Y5C in R-3m, #166 | optPBE-vdW | cell volume (hexagonal axes, 18 atoms): 501.4 Å³ | volume per atom: 27.86 Å³
PtTiO4 in P2/m, #10 | DFT-PBEsol | volume of the unit cell: 63.60 Å³ | number of atoms in the cell: 6
AlInAsSb in P3m1, #156 | DFT (LDA) | unit cell volume: 111.3 Å³ | number of atoms in the cell: 4
AlCuO2 in C2/m, #12 | hybrid DFT (HSE06) | unit-cell volume (Z = 2): 79.87 Å³
Co2TaTiSi2 in Pmn2_1, #31 | MACE-MPA-0 (machine-learned potential) | conventional cell volume: 158.7 Å³ | number of atoms in the cell: 12
MoO3·2H2O in Cm, #8 | DFT (r2SCAN) | unit cell volume: 220.6 Å³ | number of atoms in the cell: 20 | volume per atom: 11.03 Å³
Al15Fe9O32 in C2/m, #12 | DFT (r2SCAN) | unit cell volume (Z = 2): 1083 Å³
Mo7NbN8 in P3m1, #156 | DFT-PBEsol | cell volume V (Z = 1): 159.6 Å³
TlLi2CuS2 in P-6m2 | DFT-PBEsol | conventional cell volume: 107.4 Å³ | number of formula units Z: 1 | volume per atom: 17.90 Å³
β-TaON | DFT (r2SCAN) | volume of the conventional unit cell (Z = 4): 127.9 Å³
NiAgCu2 in P4mm | SevenNet-0 (machine-learned potential) | cell volume (Z = 1): 52.46 Å³ | volume per atom: 13.12 Å³
ZnCs2Cl4 in I4/mmm, #139 | DFT-PBEsol | cell volume (14 atoms): 419.1 Å³ | volume per atom: 29.94 Å³
Ru2B3 in R-3m, #166 | DFT (r2SCAN) | unit-cell volume (hexagonal axes, 15 atoms): 140.5 Å³
ilmenite TiMgO3 | hybrid DFT (HSE06) | unit-cell volume (hexagonal axes, Z = 6): 305.4 Å³
GaCoVRu in F-43m, #216 | r2SCAN+rVV10 | unit-cell volume: 200.8 Å³ | number of atoms in the cell: 16
Ru2HfSc in Fm-3m, #225 | DFT (r2SCAN) | unit cell volume (16 atoms): 264.0 Å³ | volume per atom: 16.50 Å³
Ir2CdAl in P4/mmm | BLYP | conventional cell volume: 65.09 Å³ | number of formula units Z: 1
Al3Zr4 in P6/mmm, #191 | DFT (r2SCAN) | unit-cell volume (Z = 1): 138.2 Å³
Zn5La4Ca in P4/mmm, #123 | DFT-PBEsol | unit-cell volume: 249.3 Å³ | number of formula units Z: 1
GaMn2Si in I4mm, #107 | DFT (r2SCAN) | conventional cell volume (Z = 2): 107.4 Å³
rock-salt LiCl in Fm-3m | r2SCAN+rVV10 | unit cell volume (8 atoms): 131.2 Å³ | volume per atom: 16.40 Å³
Zn3CdMgTe5 in R3m, #160 | DFT (r2SCAN) | cell volume V (hexagonal axes): 927.0 Å³ | number of formula units Z: 3 | volume per atom: 30.90 Å³
GaAl3InCuS8 in R3m, #160 | DFT-PBEsol | unit cell volume (hexagonal axes, 42 atoms): 770.7 Å³ | volume per atom: 18.35 Å³
Nb3TaSb4 in Pmm2, #25 | MACE-MPA-0+D3(BJ) (machine-learned potential) | unit cell volume: 166.7 Å³ | number of formula units Z: 1